crystal; space group; method; remark; energy of mixing ΔE_mix (reference states: Nb2Sn2S5Se3 and Mo2Sn2S5Se3, both in space group Cm) [meV atom⁻¹]
NbMoSn2S5Se3; Cm, No. 8; rev-vdW-DF2; doubtful: the cell and its end members may not have kept one structure; -4.021